Task: estimate the r2SCAN + spin-orbit coupling result for p-type carriers in stannite-type Cu2ZnSiTe4 (remark: The undoped crystal's own electrons and holes change the coefficient by 10 μV/K or more up to 10¹⁹ per cm³ at 600 K and up to 10¹⁹ at 900 K, and the second set's often at heavier doping and lower temperature too. Those values, of which some even have their sign reversed, hang on the gap, and on giving electrons and holes the same relaxation time. r2SCAN usually makes a gap too narrow. HSE06 gives these bands a gap of 0.84 eV).
Answer: maximum S²σ/τ at room temperature 5.3 ×10¹⁰ W/(m K² s), maximum S²σ/τ at 600 K 21 ×10¹⁰ W/(m K² s) and maximum S²σ/τ at 900 K 44 ×10¹⁰ W/(m K² s)

Task: estimate the r2SCAN + spin-orbit coupling result for free carriers (electrons) in rhombohedral Sr4PtO6 [R-3c].
Answer: maximum S²σ/τ at room temperature 21 ×10¹⁰ W/(m K² s), maximum S²σ/τ at 600 K 27 ×10¹⁰ W/(m K² s) and maximum S²σ/τ at 900 K 27 ×10¹⁰ W/(m K² s)

Q: What does r2SCAN + spin-orbit coupling give for p-type carriers in cubic Cd3BeTe4 [P-43m]?
A: The maximum S²σ/τ at room temperature is 7.1 ×10¹⁰ W/(m K² s), the maximum S²σ/τ at 600 K is 20 ×10¹⁰ W/(m K² s) and the maximum S²σ/τ at 900 K is 36 ×10¹⁰ W/(m K² s).

Task: estimate the HSE06 + spin-orbit coupling result for free carriers (electrons) in orthorhombic CoPS [Pbca].
Answer: maximum S²σ/τ at room temperature 21 ×10¹⁰ W/(m K² s), maximum S²σ/τ at 600 K 54 ×10¹⁰ W/(m K² s) and maximum S²σ/τ at 900 K 75 ×10¹⁰ W/(m K² s)

Task: estimate the r2SCAN + spin-orbit coupling result for holes in AgScHfS4 [Imma] (remark: The undoped crystal's own electrons and holes change the coefficient by 10 μV/K or more up to 10¹⁸ per cm³ at 900 K, and the second set's often at heavier doping and lower temperature too. Those values hang on the gap, and on giving electrons and holes the same relaxation time. r2SCAN usually makes a gap too narrow. HSE06 gives these bands a gap of 1.55 eV).
Answer: maximum S²σ/τ at room temperature 11 ×10¹⁰ W/(m K² s), maximum S²σ/τ at 600 K 34 ×10¹⁰ W/(m K² s) and maximum S²σ/τ at 900 K 55 ×10¹⁰ W/(m K² s)

Q: What does HSE06 + spin-orbit coupling give for free carriers (electrons) in monoclinic MgPtAu2O4 [P2/m]?
A: The maximum S²σ/τ at room temperature is 9.8 ×10¹⁰ W/(m K² s), the maximum S²σ/τ at 600 K is 30 ×10¹⁰ W/(m K² s) and the maximum S²σ/τ at 900 K is 53 ×10¹⁰ W/(m K² s).

Task: estimate the HSE06 + spin-orbit coupling result for free carriers (electrons) in orthorhombic Ca4PNSe [Cmcm].
Answer: maximum S²σ/τ at room temperature 3.0 ×10¹⁰ W/(m K² s), maximum S²σ/τ at 600 K 8.2 ×10¹⁰ W/(m K² s) and maximum S²σ/τ at 900 K 17 ×10¹⁰ W/(m K² s)

Q: What does r2SCAN + spin-orbit coupling give for p-type carriers in 2H-MoSe2 (remark: The undoped crystal's own electrons and holes change the coefficient by 10 μV/K or more up to 10¹⁸ per cm³ at 900 K, and the second set's often at heavier doping and lower temperature too. Those values hang on the gap, and on giving electrons and holes the same relaxation time. r2SCAN usually makes a gap too narrow. HSE06 gives these bands a gap of 1.46 eV)?
A: The maximum S²σ/τ at room temperature is 5.7 ×10¹⁰ W/(m K² s), the maximum S²σ/τ at 600 K is 19 ×10¹⁰ W/(m K² s) and the maximum S²σ/τ at 900 K is 38 ×10¹⁰ W/(m K² s).